Computed values

compound & method & remark & valence band offset ΔE_v (positive if lower in the substrate) [eV] & conduction band offset ΔE_c (positive if lower in the substrate) [eV] \\
\hline
xenotime terbium phosphate (100)/cubic ScPtSb (110) & r2SCAN+rVV10 with HSE06 band edges & 4f levels left out & -4.83 & 2.30 \\
I-42d ZnGeAs2(110) on P-4m2 InGaP2(112) [zincblende (110)], fit 2 & r2SCAN+rVV10 & not checked against measurements & 0.43 & -0.36 \\
Fdd2 Ag2O3(010) on Fm-3m LiI(110) & r2SCAN+rVV10 with HSE06 band edges & - & -0.54 & -3.80 \\
orthorhombic BaPdS₂ (010)/hexagonal molybdenum diselenide (0001) & r2SCAN+rVV10 with HSE06 band edges & - & 0.508 & 0.309 \\
trigonal zirconium disulfide (0001)/cubic silicon (100), fit 2 & r2SCAN+rVV10 with HSE06 band edges & - & -0.937 & -0.382 \\
monoclinic HgCdO₂ (010)/hexagonal molybdenum ditelluride (0001) & r2SCAN+rVV10 with HSE06 band edges & - & -0.574 & 0.0681 \\
rhombohedral alumina (01-12)/tetragonal zinc fluoride (100) & r2SCAN+rVV10 with HSE06 band edges & - & 1.03 & 3.07 \\
defect chalcopyrite zinc indium selenide (100)/cubic lead titanate (100) & r2SCAN+rVV10 with HSE06 band edges & - & -0.914 & -1.80 \\